Simulation summary

r2SCAN predicts that tetragonal Ir$_2$TiAl [I4/mmm, #139] has an rms atomic displacement of iridium per Cartesian direction at 0 K of 0.029 Å, an rms atomic displacement of titanium per Cartesian direction at 0 K of 0.040 Å and an rms atomic displacement of aluminum per Cartesian direction at 0 K of 0.048 Å.